First-principles data

crystal & space group & functional & remark & result \\
\hline
CuZrTiO$_5$ & P2$_1$2$_1$2$_1$, No. 19 & r2SCAN & - & single-crystal elastic constant C11 294 GPa; single-crystal elastic constant C12 141 GPa; single-crystal elastic constant C13 99.0 GPa; single-crystal elastic constant C22 250 GPa; single-crystal elastic constant C23 98.0 GPa; single-crystal elastic constant C33 215 GPa \\
Sc$_4$C$_2$Bi & R-3m, No. 166 & r2SCAN & - & single-crystal elastic constant C11 202 GPa; single-crystal elastic constant C12 59.9 GPa; single-crystal elastic constant C13 32.6 GPa; single-crystal elastic constant C33 164 GPa; single-crystal elastic constant C44 23.3 GPa; single-crystal elastic constant C14 4.6 GPa \\
LaPt$_5$Al$_2$ & Immm, No. 71 & r2SCAN & - & single-crystal elastic constant C11 217 GPa; single-crystal elastic constant C12 136 GPa; single-crystal elastic constant C13 114 GPa; single-crystal elastic constant C22 311 GPa; single-crystal elastic constant C23 133 GPa; single-crystal elastic constant C33 225 GPa \\
Fe$_5$Pt$_6$Ge & Immm, No. 71 & r2SCAN & - & single-crystal elastic constant C11 287 GPa; single-crystal elastic constant C12 160 GPa; single-crystal elastic constant C13 190 GPa; single-crystal elastic constant C22 313 GPa; single-crystal elastic constant C23 159 GPa; single-crystal elastic constant C33 279 GPa \\
CsCrP$_2$S$_7$ & C2, No. 5 & r2SCAN & - & single-crystal elastic constant C44 2.0 GPa; single-crystal elastic constant C55 7.1 GPa; single-crystal elastic constant C66 22.9 GPa; single-crystal elastic constant C15 -0.3 GPa; single-crystal elastic constant C25 -2.4 GPa; single-crystal elastic constant C35 0.3 GPa \\
La$_2$FeC & Immm, No. 71 & r2SCAN+rVV10 & - & single-crystal elastic constant C11 199 GPa; single-crystal elastic constant C12 11.1 GPa; single-crystal elastic constant C13 15.8 GPa; single-crystal elastic constant C22 95.8 GPa; single-crystal elastic constant C23 22.0 GPa; single-crystal elastic constant C33 52.7 GPa \\
Ti$_3$RuS$_6$ & R-3, No. 148 & r2SCAN & - & single-crystal elastic constant C11 174 GPa; single-crystal elastic constant C12 49.3 GPa; single-crystal elastic constant C13 60.2 GPa; single-crystal elastic constant C33 166 GPa; single-crystal elastic constant C44 79.3 GPa; single-crystal elastic constant C14 -2.5 GPa \\
SrAg4Bi2 & R-3m & r2SCAN & elastically unstable & single-crystal elastic constant C11 97.6 GPa; single-crystal elastic constant C12 45.9 GPa; single-crystal elastic constant C13 27.3 GPa; single-crystal elastic constant C33 69.3 GPa; single-crystal elastic constant C44 -4.9 GPa; single-crystal elastic constant C14 8.1 GPa \\
Y2MgS4 & Pnma & r2SCAN & - & single-crystal elastic constant C11 91.4 GPa; single-crystal elastic constant C12 45.3 GPa; single-crystal elastic constant C13 48.0 GPa; single-crystal elastic constant C22 105 GPa; single-crystal elastic constant C23 48.7 GPa; single-crystal elastic constant C33 123 GPa \\
Nd3Tl5 & Cmcm & r2SCAN & - & single-crystal elastic constant C11 90.2 GPa; single-crystal elastic constant C12 45.2 GPa; single-crystal elastic constant C13 43.5 GPa; single-crystal elastic constant C22 92.1 GPa; single-crystal elastic constant C23 33.5 GPa; single-crystal elastic constant C33 94.0 GPa \\
Sc$_4$PSe$_3$ & I4/mmm, No. 139 & r2SCAN & - & single-crystal elastic constant C11 219 GPa; single-crystal elastic constant C12 29.1 GPa; single-crystal elastic constant C13 33.4 GPa; single-crystal elastic constant C33 178 GPa; single-crystal elastic constant C44 39.6 GPa; single-crystal elastic constant C66 41.7 GPa \\
La$_3$Ni$_2$RhPt$_6$ & R-3m, No. 166 & r2SCAN & - & single-crystal elastic constant C11 265 GPa; single-crystal elastic constant C12 133 GPa; single-crystal elastic constant C13 105 GPa; single-crystal elastic constant C33 253 GPa; single-crystal elastic constant C44 53.0 GPa; single-crystal elastic constant C14 10.9 GPa \\
ferrous fluoride & C2/m, No. 12 & r2SCAN+U & - & single-crystal elastic constant C11 111 GPa; single-crystal elastic constant C12 65.1 GPa; single-crystal elastic constant C13 56.8 GPa; single-crystal elastic constant C22 144 GPa; single-crystal elastic constant C23 49.3 GPa; single-crystal elastic constant C33 58.2 GPa \\
SrAl12O19 & P63mc & r2SCAN & - & single-crystal elastic constant C11 438 GPa; single-crystal elastic constant C12 164 GPa; single-crystal elastic constant C13 97.9 GPa; single-crystal elastic constant C33 307 GPa; single-crystal elastic constant C44 112 GPa \\
Fe$_5$Pd$_7$ & C2/m, No. 12 & r2SCAN & - & single-crystal elastic constant C44 66.8 GPa; single-crystal elastic constant C55 32.2 GPa; single-crystal elastic constant C66 77.5 GPa; single-crystal elastic constant C15 -21.2 GPa; single-crystal elastic constant C25 16.8 GPa; single-crystal elastic constant C35 -0.1 GPa \\
Ag2CrO2 & P-3m1 & r2SCAN+U & - & single-crystal elastic constant C11 230 GPa; single-crystal elastic constant C12 83.1 GPa; single-crystal elastic constant C13 81.7 GPa; single-crystal elastic constant C33 314 GPa; single-crystal elastic constant C44 14.2 GPa; single-crystal elastic constant C14 -3.7 GPa \\
SnGe2Te2Se & Cmc21 & r2SCAN+rVV10 & elastically unstable & single-crystal elastic constant C44 -1.2 GPa; single-crystal elastic constant C55 9.5 GPa; single-crystal elastic constant C66 -5.0 GPa \\
Sr$_2$Rh$_3$IrSn$_4$ & P-4m2, No. 115 & r2SCAN & - & single-crystal elastic constant C11 142 GPa; single-crystal elastic constant C12 75.6 GPa; single-crystal elastic constant C13 88.4 GPa; single-crystal elastic constant C33 137 GPa; single-crystal elastic constant C44 34.3 GPa; single-crystal elastic constant C66 38.1 GPa \\
hydrogen sulphide & Pbcm, No. 57 & r2SCAN+rVV10 & - & single-crystal elastic constant C44 1.0 GPa; single-crystal elastic constant C55 5.6 GPa; single-crystal elastic constant C66 7.2 GPa \\
LaNb$_2$Ga$_4$ & I4/mmm, No. 139 & r2SCAN & - & single-crystal elastic constant C11 201 GPa; single-crystal elastic constant C12 85.4 GPa; single-crystal elastic constant C13 67.8 GPa; single-crystal elastic constant C33 200 GPa; single-crystal elastic constant C44 35.4 GPa; single-crystal elastic constant C66 102 GPa \\
CdZnO$_2$ & P3m1, No. 156 & r2SCAN & - & single-crystal elastic constant C11 148 GPa; single-crystal elastic constant C12 95.4 GPa; single-crystal elastic constant C13 101 GPa; single-crystal elastic constant C33 205 GPa; single-crystal elastic constant C44 18.4 GPa; single-crystal elastic constant C14 -1.8 GPa \\
Sc$_5$CCl$_8$ & C2/m, No. 12 & r2SCAN & - & single-crystal elastic constant C11 44.4 GPa; single-crystal elastic constant C12 13.5 GPa; single-crystal elastic constant C13 25.6 GPa; single-crystal elastic constant C22 109 GPa; single-crystal elastic constant C23 22.7 GPa; single-crystal elastic constant C33 76.3 GPa \\
C$_8$H$_{13}$NO$_6$ & P2$_1$, No. 4 & r2SCAN+rVV10 & - & single-crystal elastic constant C44 8.1 GPa; single-crystal elastic constant C55 9.4 GPa; single-crystal elastic constant C66 3.2 GPa; single-crystal elastic constant C15 0.8 GPa; single-crystal elastic constant C25 2.7 GPa; single-crystal elastic constant C35 4.4 GPa \\
YAgO & Cmce & r2SCAN & - & single-crystal elastic constant C44 43.0 GPa; single-crystal elastic constant C55 16.1 GPa; single-crystal elastic constant C66 16.1 GPa \\